crystal; symmetry; system; functional; calculated band gap [eV]
(0 1 0) La2WN4 surface; Fddd; 13.3 Å thick layer; HISS; 2.5